compound; symmetry; system; theory; result; experiment
Cs2Sn4Se9; C2, No. 5; -; r²SCAN; V/N 34.6 Å3/atom; -
2H-MoSe2; -; -; optB86b-vdW; "sliding barrier ΔE_slide 2.80 meV Å⁻²; sliding energy barrier (higher value if there are two interlayer gaps) 2.80 meV Å⁻²"; -
TiSnO4; C2/m, No. 12; -; r2SCAN+rVV10; "maximum phonon frequency ω_max at the Gamma point (no NAC) 824 cm⁻¹; dominant Raman peak position (120–400 cm⁻¹ window) 314 cm⁻¹; Raman scattering efficiency of the strongest peak in the 120–400 cm⁻¹ range 343.2 10⁻⁹ per cm and steradian; total Raman scattering efficiency in the 120–400 cm⁻¹ range (excluding LO modes) 569.1 10⁻⁹ per cm and steradian; area of the most intense Raman band in the 120–400 cm⁻¹ range as a percentage of the full-spectrum area 6 %"; -
δ-TiN; -; -; r²SCAN; "density ρ 5.42 g cm⁻³; cohesive energy (E_coh) 6.68 eV/atom; total DOS at the Fermi energy 0.41 per eV per atom"; density = 5.4 g/cm³ (cubic, 293 K), cohesive energy = 6.6 eV per atom (NaCl type)
K2Pd5Se6; R-3m, No. 166; -; r²SCAN; magnetic moment 0.00 Bohr magnetons per atom; -
NaMn2Ge2; I4/mmm, No. 139; -; r²SCAN; magnetic moment 0.00 Bohr magnetons per atom; -
Rb3Ca2MgBi3; Cmme, No. 67; -; r2SCAN+rVV10; V/N 39.7 Å3/atom; -
Y2GeI2; R3m, No. 160; -; r2SCAN+rVV10; sliding barrier ΔE_slide 1.04 meV Å⁻²; -
Rb2ThF6; P-62m, No. 189; -; r2SCAN+rVV10; compression modulus 52 GPa; -
PrOsSi3; I4mm, No. 107; -; PBE; "density ρ 7.56 g cm⁻³; energy above the lowest-energy combination of other phases -5 meV per atom; total DOS at the Fermi energy 0.36 per eV per atom"; -
Cs2CrO4; P-3m1, No. 164; -; r²SCAN; mass loss as O2 in the first decomposition step 3.5 %; -
γ-CuI; -; neutral interstitial F (F_i), 32-atom cell, Cu-rich; PET-MAD-S 1.6 (machine-learned potential); defect formation energy -2.23 eV; -
CdO; Fm-3m; on the lattice of CaO; PBE; "shear modulus (VRH average) 39.61 GPa; VRH Young's modulus 105.7 GPa; elastic constant C11 147.6 GPa; elastic constant C12 86.10 GPa; elastic constant C44 46.94 GPa; νH 0.335"; -
SiC: 4H-SiC with 1 C and 2 N added, structure 39c874; -; -; r²SCAN; total energy change from the initial state -2.14 eV; -
CuAu-ordered GaAlN2; P-4m2; +1.6% biaxial strain in the (001) plane; GW (G0W0@PBE); computed min. direct gap 4.225 eV; -
Li2BeBr4; P-3m1, No. 164; -; a learned potential, which relaxed it where DFT didn't; "average atomic volume at the MLIP-relaxed geometry 22.22 Å3/atom; E_form (relaxed and evaluated with an ML potential) -1.506 eV/atom; distance to the convex hull for the structure optimised solely with a machine-learnt potential 47 meV per atom"; -